First-principles data

With optB88-vdW, we obtain for BeHg3STe3 (No. 160) a cell volume V (hexagonal axes) of 721.9 Å³ and a number of formula units Z of 3.
With MACE-MPA-0 (machine-learned potential), we obtain for La2PtPdAsP (Cm) a unit cell volume of 530.0 Å³ and a number of atoms in the cell of 24.